Simulation summary

Sn4Sb3 (R-3m) was studied in r²SCAN, where its ρ_ph(300 K) along the best-conducting direction (r2SCAN) equals 14.28 μΩ-cm, its ratio of the largest to the smallest principal resistivity calculated with r2SCAN equals 2.32, its r2SCAN electron-phonon resistivity at 77 K in the Ziman approximation equals 3.70 μΩ-cm, its temperature coefficient of the phonon-limited resistivity at 300 K in r2SCAN equals 0.344 % per K, its Drude mean free time of electrons at 300 K from the r2SCAN functional equals 8.7 fs and its intraband plasma energy at the r2SCAN level equals 5.64 eV.
zirconium sulfocarbide MAX phase (P6_3/mmc) was studied in r²SCAN, where its ρ_ph(300 K) along the best-conducting direction (r2SCAN) equals 13.40 μΩ-cm.
CaIrSi3 (I4mm) was studied in r²SCAN, where its ρ_ph(300 K) along the best-conducting direction (r2SCAN) equals 27.97 μΩ-cm, its ratio of the largest to the smallest principal resistivity calculated with r2SCAN equals 1.30, its r2SCAN electron-phonon resistivity at 77 K in the Ziman approximation equals 4.25 μΩ-cm, its temperature coefficient of the phonon-limited resistivity at 300 K in r2SCAN equals 0.383 % per K, its Drude mean free time of electrons at 300 K from the r2SCAN functional equals 7.4 fs and its intraband plasma energy at the r2SCAN level equals 4.46 eV.
cubic NbBaO3 was studied in r²SCAN, where its ρ_ph(300 K) along the best-conducting direction (r2SCAN) equals 9.94 μΩ-cm, its ratio of the largest to the smallest principal resistivity calculated with r2SCAN equals 1.00, its r2SCAN electron-phonon resistivity at 77 K in the Ziman approximation equals 0.51 μΩ-cm, its temperature coefficient of the phonon-limited resistivity at 300 K in r2SCAN equals 0.504 % per K, its Drude mean free time of electrons at 300 K from the r2SCAN functional equals 22.6 fs and its intraband plasma energy at the r2SCAN level equals 4.67 eV.